Calculated properties

## Fe2P-type Pt2Ge (space group P-62m)
BLYP results
enthalpy of formation: -0.25 eV atom⁻¹

## K2SnAs2S6 (space group P-3, No. 147)
r²SCAN+rVV10 results
enthalpy of formation: -0.74 eV atom⁻¹

## Mg2AgO6I (space group R3, No. 146), R3 configuration, 88% heteroatomic pairs
GGA-PBEsol results
enthalpy of formation: -1.39 eV atom⁻¹

## CsCuAs (space group C2/m, No. 12)
r²SCAN+rVV10 results
enthalpy of formation: -0.38 eV atom⁻¹

## wurtz-stannite Ag2CdGeS4
LAK results
remark: doubtful: it includes the strain energy of another functional's geometry
enthalpy of formation: -0.54 eV atom⁻¹

## Hg4SiSe6 (space group C222, No. 21)
r²SCAN+rVV10 results
enthalpy of formation: -0.30 eV atom⁻¹

## RbKAgSeCl (space group P4/nmm, No. 129)
r²SCAN+rVV10 results
enthalpy of formation: -1.35 eV atom⁻¹

## Tl2Co3RuF12 (space group C2/m, No. 12)
r²SCAN+U results
enthalpy of formation: -2.17 eV atom⁻¹

## C8H8N2S2 (space group P21/c)
r²SCAN+rVV10 results
enthalpy of formation: -0.05 eV atom⁻¹

## Ba3GaAs3 (space group Pnma, No. 62)
HSEsol results
enthalpy of formation: -1.19 eV atom⁻¹

## Rb3Ho2TmO6 (space group C2/m, No. 12)
r2SCAN meta-GGA results
enthalpy of formation: -3.01 eV atom⁻¹

## Hf3GaN2 (space group Immm, No. 71)
HSE06 hybrid DFT results
remark: doubtful: it includes the strain energy of another functional's geometry
enthalpy of formation: -1.08 eV atom⁻¹